r2SCAN+rVV10 with HSE06 band edges predicts that a selenium dopant on an iodine site in I3Pt [No. 15] (site 8f at 0.14 0.1 0.12, in equilibrium with the phases into which the crystal would decompose) has a defect formation energy at mid-gap of 0.78 eV.

DFT-HSE06 gives B2SbAs [Cm] (+3% uniaxial strain along [100]) a lattice constant a of 13.54 Å, a cell length b of 3.514 Å, a unit cell dimension c of 8.400 Å, a density ρ of 5.665 g/cm^3, a mean NN distance of 2.128 Å and a shortest bond length from As to its first coordination sphere of 2.036 Å.

r2SCAN+rVV10 gives RhPS4 [P-1] (at 300 K) an a-axis phonon thermal conductivity κ_ph of 23 W/m-K, a LTC along the b-axis of 1.4 W/m-K and a phonon thermal conductivity parallel to c of 1.8 W/m-K.

r2SCAN+rVV10 predicts that GaLaSe2 [No. 8] (at 300 K) has a κ_L along a in a single 100 nm grain of 1.6 W/m-K, an intragranular κ_lat along the b axis (grain size 100 nm) of 1.8 W/m-K and an intragranular κ_lat along the c axis (grain size 100 nm) of 1.6 W/m-K.

DFT-r2SCAN gives B2Co2Ho [No. 139] a 5d orbital population per Ho atom (occupied states) of 2.1, an occupied Ho 5d band centre relative to E_F of -3.40 eV, a 3d orbital population per Co atom (occupied states) of 7.8, an occupied Co 3d band centre relative to E_F of -2.42 eV, a 2p orbital population per B atom (occupied states) of 2.6 and an occupied B 2p band centre relative to E_F of -3.58 eV.

r2SCAN+rVV10 predicts that Sr3P2O8 (0001) [R-3m] covered by FePt (101) [P4/mmm] has a minimum interfacial distance of 2.37 Å and an interface dipole (ID) of 3.68 eV.

DFT-r2SCAN gives HfNbIn2 [P4/mmm] a R(450 nm) of 42 %, a R(550 nm) of 46 %, a R(633 nm) of 50 % and a R(650 nm) of 50 %.

DFT-r2SCAN gives Er5S7 [No. 12] an ε_2^inter(3 eV) of 0.46 and an ε_2^inter(5 eV) of 8.6.

r2SCAN with HSE06 band edges predicts that a carbon dopant on a nitrogen site in Cs2N12Pd [No. 14] (site 4e at 0.29 0.63 0.39) (remark: further charges may be stable) has a zero-phonon energy for hole capture at a centre of charge -1 of 1.70 eV, an E_rel (h⁺ capture at q = -1) of 0.64 eV, a mean energy of the phonons coupled to hole capture by a centre of charge -1 of 50 meV, a classical hole capture barrier (q = -1) of 0.43 eV, a luminescence band maximum for radiative capture of a hole by the defect with charge -1 of 1.05 eV and an emission FWHM at 300 K for hole capture in charge state -1 of 0.49 eV.

DFT-r2SCAN gives O6Sc2Se [No. 150] a 1D u_rms(Sc) at 298 K of 0.067 Å, a 1D u_rms(Se) at 298 K of 0.057 Å and a 1D u_rms(O) at 298 K of 0.078 Å.

r2SCAN+rVV10 gives C24H24Cl2CuN8O10 [No. 2] a Cu atomic magnetic moment μ(Cu) of 0.66 μ_B.

r2SCAN+U gives ordered Rb0.5Na0.5PuI4 [No. 10] a formation enthalpy of -1.49 eV atom⁻¹.

r2SCAN+rVV10 gives Hf2O3Se [P21/m] a volume per atom of 14.2 Å^3/atom.

rev-vdW-DF2 predicts that GaS [No. 190] has an energy barrier for interlayer sliding of 0.31 meV/Å² and an interlayer sliding barrier (at the harder gap if there are two) of 0.31 meV/Å².

DFT-HSE06 predicts that C2HN3PbS [No. 61] has a calculated bandgap of 3.09 eV.

DFT-r2SCAN gives FeRuSiTi [No. 216] an average Bader charge of Ti of 1.41 e, an average Bader charge of Fe of -0.33 e, an average Bader charge of Ru of -1.17 e and an average Bader charge of Si of 0.09 e.